DFT results

tetragonal Y2CuZn4Ga3 (space group P-4m2); PBEsol; conventional cell volume: 171.8 Å³; number of atoms in the cell: 10; volume per atom: 17.18 Å³
tetragonal TiTaNbAl5 (space group P4/mmm); optB86b-vdW; conventional cell volume (Z = 1): 129.6 Å³; volume per atom: 16.21 Å³
In4SnGeS2 (space group I-4); TPSS; conventional cell volume (16 atoms): 483.5 Å³
hexagonal yttrium disilicide (space group P6/mmm); HSE06; conventional cell volume: 56.76 Å³; number of atoms in the cell: 3; volume per atom: 18.92 Å³
orthorhombic MgHg2ZnTe4 (space group Pmm2); r²SCAN+rVV10+SOC; conventional cell volume: 259.7 Å³; number of atoms in the cell: 8
cubic WSiO4 (space group F-43m); LDA; conventional cell volume (Z = 4): 519.1 Å³; volume per atom: 21.63 Å³
rhombohedral InGaSe2Te (space group R3m); PBE+D3(BJ); conventional cell volume (hexagonal axes, 15 atoms): 369.0 Å³
orthorhombic Ba2Cu2CrO5 (space group Immm); PBE+U; conventional cell volume (Z = 2): 290.2 Å³; volume per atom: 14.51 Å³
tetragonal rubidium perrhenate (space group I4_1/a); HSE06; conventional cell volume (24 atoms): 472.7 Å³
Cs2AgFeCl6 (space group Fm-3m); HSE06 (remark: not the ground state); conventional cell volume: 1118 Å³; number of atoms in the cell: 40; volume per atom: 27.96 Å³
Ba4BiSb3O10 (space group P1); SevenNet-0+D3(BJ) (machine-learned potential); conventional cell volume: 324.8 Å³; number of atoms in the cell: 18
Hg3Te2I2 (space group I212121); r²SCAN+rVV10; conventional cell volume (28 atoms): 990.1 Å³